Calculations on Al3Lu (P6_3/mmc) with MACE-MPA-0 (machine-learned potential) yield a conventional cell volume of 149.5 Å³ and a number of formula units Z of 2.
Calculations on Ag2Cd6SrZn2 (Amm2) with hybrid DFT (HSE06) yield a unit cell volume of 492.4 Å³ and a number of atoms in the cell of 22.
Calculations on Ge2PdPt (Pmn2_1) with DFT (r2SCAN) yield a cell volume V (8 atoms) of 130.3 Å³ and a volume per atom of 16.29 Å³.
Calculations on Co3Si (Fm-3m) with DFT (r2SCAN) yield a unit-cell volume of 170.2 Å³ and a number of atoms in the cell of 16.
Calculations on Co3Cu5 (P-3m1) with DFT (r2SCAN) yield a volume of the conventional unit cell (24 atoms) of 268.6 Å³.
With DFT-PBEsol, we obtain for InNp2Pt2 (P4/mbm) a unit-cell volume (10 atoms) of 211.7 Å³ and a volume per atom of 21.17 Å³.
With hybrid DFT (HSE06), we obtain for Ag2O9W2Zn2 (P-3c1) a cell volume of 377.4 Å³ and a number of formula units Z of 2.
With rev-vdW-DF2, we obtain for AuCl6LiRe (R3) a cell volume V (hexagonal axes) of 605.9 Å³, a number of formula units Z of 3 and a volume per atom of 22.44 Å³.
Calculations on Au4Bi6C9Zr12 (P-3) with DFT (r2SCAN) yield a unit cell volume of 1148 Å³ and a number of formula units Z of 2.
With PET-MAD-S 1.6 (machine-learned potential), we obtain for Ag6CdGa (P4/mmm) a cell volume V of 140.1 Å³ and a number of formula units Z of 1.
With HISS, we obtain for FeCo3Pd2 (P2/m) (remark: doubtful: the cell isn't fully relaxed) a unit cell volume (Z = 1) of 82.51 Å³.
Calculations on KNa2PS4 (Pmn2_1) with r2SCAN+rVV10 yield a volume of the unit cell of 383.8 Å³ and a number of formula units Z of 2.